crystal & symmetry & method & frequency of the lowest Γ-point optical mode (negative values denote imaginary frequencies) [cm⁻¹] & average linear thermal expansion coefficient at 300 K [ppm/K] & thermodynamic Grüneisen parameter γ_th at 300 K & C_p at 300 K [J/(mol K)] & entropy (298.15 K) [J/(mol K)] & expt. \\
\hline
wurtzite ZnO & P63mc & PBEsol & 87.52 & 3.249 & 0.506 & 40.24 & 45.24 & linear thermal expansion coefficient 4 10⁻⁶/K (average coefficient), Grüneisen parameter 0.64 (298 K), heat capacity 40.2 J/(mol K) (wurtzite, 298 K), standard entropy 43.9 J/(mol K) (wurtzite) \\